Calculated properties

formula	space group	case	theory	remark	result	measured
Bi2Sb2S3Se3	#160	-	DD-RSH-CAM	-	calculated energy gap 0.8 eV	-
Pb2Zn3(PO4)2(TeO3)2	#14	-	DFT (r2SCAN)	-	principal EFG component V_zz at the Pb site 7.92 ×10²¹ V/m²; asymmetry parameter η of the Pb EFG tensor 0.83; principal EFG component V_zz at the P site 1.36 ×10²¹ V/m²; asymmetry parameter η of the P EFG tensor 0.67; principal EFG component V_zz at the Te site -48.2 ×10²¹ V/m²; asymmetry parameter η of the Te EFG tensor 0.15	-
AlAsO4	#82	-	DFT (r2SCAN)	signs depend on the cell's orientation	second harmonic generation (SHG) coefficient d14 1.02 pm/V; second harmonic generation (SHG) coefficient d31 0.38 pm/V	-
SrHfO3 (strontium hafnium oxide)	#127	-	DFT (r2SCAN)	-	conduction-band Fröhlich electron–phonon coupling constant 2.68; polaron binding energy E_pol (electron) 171 meV; conduction-band polaron mass 0.96 m_0; Fröhlich coupling constant α for holes 4.58; hole polaron binding energy 302 meV; effective longitudinal optical phonon frequency 62 meV	-
Y6MnBr10	P-1	-	r2SCAN+rVV10 shifted to the HSE06 gap	-	refractive index at 589 nm for light polarized at 31° to a 1.84; refractive index at 589 nm at 40° to the c axis 2.07; index of refraction at 589 nm along a principal axis tilted 40° from b 2.36	-
intermetallic Sr2Pd2Zn	#71	-	DFT (r2SCAN)	-	optical absorption per unit volume of a small spherical particle in water between 400 and 700 nm 30 μm²/μm³; optical absorption per unit volume of a small spherical particle in water between 700 and 1350 nm 8.2 μm²/μm³	-
intermetallic Ru2ZnAl3	#65	-	DFT (r2SCAN)	-	average volume per atom 14 Å³/atom	-
Na3LaCe2S6 (sodium lanthanum cerium sulfide)	#12	-	r2SCAN+rVV10	-	energy above the convex hull 0.0 meV per atom; E_coh 4.99 eV atom⁻¹; theoretical density 3.82 g cm⁻³	-
InAl2As3 (indium aluminum arsenide)	#9	native As interstitial (As_{i})	r2SCAN+rVV10 with HSE06 band edges	further charges may be stable	(0/-) CTL above the VBM 0.86 eV; (0/-) CTL below the CBM 1.18 eV	-
V2MoN3 (vanadium molybdenum nitride)	#155	lattice parameters set to Ta2MoN3 values	r2SCAN-L	-	density of states N(E) averaged over approximately E_F ± 0.2 eV 0.555 states/eV per atom	-
Mn4Ta2O9 (manganese tantalum oxide)	#165	-	r2SCAN+U	-	energy above the convex hull 0.0 meV per atom; theoretical density 6.84 g cm⁻³; formation enthalpy with spin-orbit coupling -2.618 eV atom⁻¹	density = 6.81 g/cm³ (hexagonal, Mn4Nb2O9 type, X-ray density)
germanium(100) contacted by MoIr3	-	-	DFT (r2SCAN)	-	areal energy density of the interface 1.13 J m⁻²	-
CsMn2SbBr2	P-4m2	-	DFT (r2SCAN)	-	theoretical density 4.31 g cm⁻³; E_compound − E_competing phases 215 meV per atom; E_coh 2.94 eV atom⁻¹	-
intermetallic BaZn2	#15	-	DFT (r2SCAN)	-	density of states at the Fermi energy 0.54 per eV per atom	-
Ca2AgBiS4 (calcium silver bismuth sulfide)	#42	Bi antisite on the Ca site (Bi_{Ca})	hybrid DFT (HSE06)	-	(+/0) CTL above the VBM 1.31 eV; (+/0) CTL below the CBM 0.00 eV	-
Cs2NaLaBr2Cl4	#139	-	DFT (PBEsol)	-	average volume per atom 34 Å³/atom	-